Crystal  Space group  Functional  Result
Fe3Al4Ti9N16  P3m1  DFT (r2SCAN)  volume of the unit cell (Z = 1) 318.7 Å³
inverse Heusler Co2NiGa  -  r²SCAN+rVV10  volume of the conventional unit cell 183.8 Å³; number of formula units Z 4; volume per atom 11.49 Å³
Ni3Au2AgBi2  Amm2  DFT (PBEsol)  unit cell volume 274.2 Å³; number of formula units Z 2
NiTiF6  R-3  r²SCAN+U  volume of the unit cell (hexagonal axes, Z = 3) 302.9 Å³; volume per atom 12.62 Å³
HoFe4In6  I-42m  DFT (PBE)  cell volume (Z = 2) 453.0 Å³
Fe2Ir3  R-3m  DFT (PBEsol)  unit cell volume (hexagonal axes) 195.3 Å³; number of formula units Z 3
Sr2TeBr2  P-3m1  PET-OMat-S+D3(BJ) (machine-learned potential)  unit cell volume 177.3 Å³; number of formula units Z 1
Cr2BeB2  P4/mbm  DFT (r2SCAN)  cell volume V (Z = 2) 82.50 Å³
BiCl3  P-3  HSE06+D3  cell volume V (Z = 2) 209.5 Å³; volume per atom 26.19 Å³
Sr2TiO4  Pbam  hybrid DFT (HSE06)  volume of the conventional unit cell (Z = 2) 191.8 Å³
Li4Mg4AsP3  P-43m  rev-vdW-DF2  unit cell volume 220.9 Å³; number of formula units Z 1
V11Co  Immm  PET-OMat-S (machine-learned potential)  cell volume 314.4 Å³; number of atoms in the cell 24; volume per atom 13.10 Å³
AgVS2  P-6m2  DFT (r2SCAN)  unit-cell volume 69.88 Å³; number of formula units Z 1
TiNbWN3  Cm  DFT (PBEsol)  volume of the conventional unit cell 120.0 Å³; number of atoms in the cell 12; volume per atom 10.00 Å³
Pt5InSi  P4/mmm  DFT (r2SCAN)  unit cell volume 111.2 Å³; number of atoms in the cell 7
ilmenite NiTiO3  R-3  DFT-LDA  cell volume (hexagonal axes) 282.6 Å³; number of atoms in the cell 30
SmSI  R-3m  rev-vdW-DF2  volume of the unit cell (hexagonal axes) 583.1 Å³; number of formula units Z 6; volume per atom 32.39 Å³
Ga2TeSe  P-6m2  DFT-LDA  unit cell volume 207.6 Å³; number of atoms in the cell 8; volume per atom 25.95 Å³
Ba2Cu2HfS5  C2/m  DFT (r2SCAN)  unit-cell volume 444.6 Å³; number of atoms in the cell 20
FeAlCr2O6  R3  r²SCAN+U  unit cell volume (hexagonal axes, Z = 3) 285.6 Å³
B20 RuSi  -  MACE-MPA-0 (machine-learned potential)  cell volume 105.3 Å³; number of formula units Z 4; volume per atom 13.16 Å³
C24H26Cl2N4O12  P2/c  r²SCAN+rVV10  cell volume V 640.6 Å³; number of formula units Z 1
TeO2  P62  hybrid DFT (HSE06)  unit-cell volume 163.3 Å³; number of atoms in the cell 9
Ti20Ga7Sn8  Cmcm  DFT (r2SCAN)  unit cell volume 2464 Å³; number of atoms in the cell 140
KClO3  P213  DFT (PBE)  volume of the conventional unit cell 398.2 Å³; number of atoms in the cell 20
Cr2WMoN4  P-6m2  DFT (r2SCAN)  unit cell volume (8 atoms) 73.26 Å³
Li4N2(CN2)  P4/mmm  DFT (r2SCAN)  volume of the unit cell (Z = 1) 101.8 Å³
Ca6AlFeO2  Fm-3m  LDA+U  unit cell volume (40 atoms) 841.8 Å³
SnGe4  R3m  PET-OMat-S (machine-learned potential)  volume of the conventional unit cell (hexagonal axes) 792.8 Å³; number of formula units Z 6
Zr4NbN4  I4/m  PET-OMAD-S (machine-learned potential)  volume of the conventional unit cell (Z = 2) 228.8 Å³; volume per atom 12.71 Å³
La6MgRu2  C2/m  DFT (r2SCAN)  conventional cell volume (Z = 2) 533.0 Å³
AgCu2Ga  P4/mmm  SCAN  cell volume (Z = 1) 54.32 Å³